Formula	Symmetry	System	Functional	Result
MoNbAgO6	#8	-	an independent-particle absorption spectrum (r2SCAN, shifted to HSE06's gap)	birefringence Δn at 589 nm 0.417; index of refraction at 589 nm 2.48; calculated blueshift of the optical absorption onset from the electronic band gap 0.16 eV
SrBaSbO4	#1	-	an independent-particle absorption spectrum (r2SCAN+rVV10, shifted to HSE06's gap)	birefringence Δn at 589 nm 0.155; index of refraction at 589 nm 2.18; calculated blueshift of the optical absorption onset from the electronic band gap 0.75 eV
indium oxide iodide	#59	-	an independent-particle absorption spectrum (r2SCAN+rVV10, shifted to HSE06's gap)	birefringence Δn at 589 nm 0.378; index of refraction at 589 nm 2.29; calculated blueshift of the optical absorption onset from the electronic band gap 0.39 eV
Al4Si4C7	#166	-	an independent-particle absorption spectrum (r2SCAN+rVV10, shifted to HSE06's gap)	birefringence Δn at 589 nm 0.174; index of refraction at 589 nm 2.67; calculated blueshift of the optical absorption onset from the electronic band gap 1.86 eV
CuKTe	#194	gap: own, wavelength: 589, thickness: 500	r2SCAN+rVV10	birefringence Δn at 589 nm 0.595
Ruddlesden-Popper Sr2TiO4	I4/mmm	-	an independent-particle absorption spectrum (r2SCAN, shifted to HSE06's gap)	birefringence Δn at 589 nm 0.032; index of refraction at 589 nm 2.11; calculated blueshift of the optical absorption onset from the electronic band gap 0.32 eV
CuKS	#194	-	an independent-particle absorption spectrum (r2SCAN+rVV10, shifted to HSE06's gap)	birefringence Δn at 589 nm 0.512; index of refraction at 589 nm 2.43; calculated blueshift of the optical absorption onset from the electronic band gap 0.01 eV
Cd5K34SiO24	#157	-	an independent-particle absorption spectrum (r2SCAN, shifted to HSE06's gap)	birefringence Δn at 589 nm 0.013; index of refraction at 589 nm 1.80; calculated blueshift of the optical absorption onset from the electronic band gap 0.02 eV